DFT results

Crystal	Symmetry	System	Theory	Remark	Result
CaBi2O4	R-3m	-	HSE06+D3	-	calculated least direct gap 3.51 eV; density 6.98 g/cm³; energy above competing phases 106 meV/atom
C3H6Br2Cu2N6	P2_1/m	-	HSE06	-	calculated least direct gap 4.07 eV; calculated band gap with spin-orbit coupling 4.06 eV
Cs2RbSr2Br7	I4/mmm	-	r2SCAN+rVV10	-	field gradient Vzz (Cs) -4.00 ×10²¹ V/m²; field gradient's asymmetry (Cs) 0.00; quadrupole coupling size (Cs) 0.332 MHz; highest NQR line (Cs) 0.071 MHz; field gradient Vzz (Rb) 0.56 ×10²¹ V/m²; field gradient's asymmetry (Rb) 0.00
amorphous GeSbTeSe (atomic ratio Ge:Sb:Te:Se = 23:27:26:24)	-	-	r2SCAN+rVV10	a learned potential made the glass	density 5.479 g/cm³; Young's modulus 26.202 GPa; mean coordination 2.800; mean bond length 2.706 Å; formation energy -0.038 eV/atom
Cs2MnTiS4	Fddd	-	r2SCAN+rVV10	-	energy above hull 10 meV/atom; cohesive energy 4.29 eV/atom; density 3.35 g/cm³
LiCuScF6	P4_2nm	-	r2SCAN+U	-	field gradient Vzz (Li) -0.094 ×10²¹ V/m²; field gradient's asymmetry (Li) 0.15; quadrupole coupling size (Li) 0.091 MHz; highest NQR line (Li) 0.046 MHz; field gradient Vzz (Cu) 30.7 ×10²¹ V/m²; field gradient's asymmetry (Cu) 0.19
Sr7RuBi2	Cmc21	-	r2SCAN+rVV10	the magnetic order is undecided	net magnetic moment 0.0 μB/atom
Y2Si3	Cmcm	(010) slab	r2SCAN	-	adsorption energy of whole N2 in r2SCAN -0.73 eV
CaZrFe4Si4	P4/mmm	-	r2SCAN	-	bulk modulus 125 GPa
HoZnAsO	P4/nmm	-	r2SCAN	-	formation energy -2.1 eV/atom
RhSBr	P3m1	-	r2SCAN+rVV10	-	formation energy -0.7 eV/atom
NaBaZrF7	Pnma	-	r2SCAN	-	energy above hull 0.0 meV/atom; cohesive energy 5.46 eV/atom; density 4.57 g/cm³
TiSnPt2S8	C2/m	-0.8% uniaxial strain along [001]	GFN1-xTB (tight binding)	-	calculated smallest direct gap 0.483 eV
2H-tungsten(IV) selenide	-	interstitial F atom (F_i)	r2SCAN+rVV10 with HSE06 band edges	-	transition level above valence band (0/-1) 0.09 eV; transition level below conduction band (0/-1) 1.41 eV
CaSn2O5	P-1	-	r2SCAN shifted to the HSE06 gap	-	refractive index at long wavelengths 1.90; electronic permittivity 3.62; refractive index at 589 nm 1.94; birefringence at long wavelengths 0.038; birefringence at 589 nm 0.037; Abbe number 29
Ta2O5	Pmmn	-	HSE06+BSE	doubtful: the reference from which the result counts may be unsound	binding energy of the lowest direct exciton 0.593 eV
Ce2PdPtP2	P-6m2	-	r2SCAN	-	site moments (Ce) 0.97 μB; site moments (Pd) -0.03 μB; site moments (Pt) -0.03 μB
Ag2HgGeTe3S	Cm	(11-2) slab	r2SCAN+rVV10	-	surface energy 0.4 J/m2
Nb2RhS6	C2/m	-	r2SCAN+rVV10	-	formation energy -1.0 eV/atom
VMnNi4	C2/m	-	r2SCAN	-	states at the Fermi level 0.81 per eV per atom
Ti2Ru3Ni	R-3m	-	LDA	-	volume 14 Å³/atom
In3P2As	P6_3mc	neutral As-on-In antisite defect (AsIn) (next to 3 As and 1 P), 36-atom cell	BLYP	-	calculated gap between filled and empty levels 0.037 eV
Ba2MgZn5	P1	-	r2SCAN	-	calculated band gap 0.0 eV
La2AlCrS6	P2_1/c	-	r2SCAN	-	Curie temperature 24 K; mean field temperature 30 K; Curie Weiss temperature 30 K; magnon bandwidth 7.6 meV; spin wave stiffness 37 meV Å²; exchange stiffness 0.22 pJ/m